Computed values

compound & space group & system & theory & remark & energy cost of swapping two nearby atoms [eV] \\
\hline
Sr6BiAl(BO3)6 & R-3, rhombohedral & Bi–Sr antisite pair, charge: 0 & r2SCAN meta-GGA & - & 0.50 \\
Nb2PS10 & P21212 & P and S on each other's sites, charge: 0 & r²SCAN+rVV10 & - & 2.96 \\
KNOF2 & Pnma & F and O on each other's sites, charge: 0 & r2SCAN meta-GGA & ends as another defect, in which an exchanged atom lies far from the site that it was given & 0.65 \\
Sr2SnS3F2 & Pnma, orthorhombic & Sn–Sr antisite pair, charge: 0 & r2SCAN meta-GGA & ends as another defect, in which an exchanged atom lies far from the site that it was given & 3.92 \\
Hf3Co8Cu & R3m & Cu and Hf on each other's sites, charge: 0 & r2SCAN meta-GGA & - & -0.77 \\
Sr3YRhO6 & R-3c, rhombohedral & Sr–Y antisite pair, charge: 0 & r2SCAN meta-GGA & - & 1.46 \\
Sc3Cu2Al & P4/mmm, tetragonal & Al–Cu antisite pair, charge: 0 & r2SCAN meta-GGA & - & 0.19 \\
tetragonal PdS & - & Pd–S antisite pair, charge: 0 & r2SCAN meta-GGA & ends as another defect, in which an exchanged atom lies far from the site that it was given & 3.05 \\
NaNd(SO4)2 & P-1, triclinic & Na–Nd antisite pair, charge: 0 & r2SCAN meta-GGA & - & 1.26 \\
VSiP & C2/m, monoclinic & Si–V antisite pair, charge: 0 & r2SCAN meta-GGA & - & 4.36 \\
W2Se3S & P-6m2 & S and Se on each other's sites, charge: 0 & r²SCAN+rVV10 & - & -0.13 \\
Cu2ZnSnS4 & I-42m & Cu and Zn on each other's sites, charge: 0 & r2SCAN meta-GGA & - & 0.20 \\
Cu8Si & I4/mmm & Cu and Si on each other's sites, charge: 0 & r2SCAN meta-GGA & - & -0.04 \\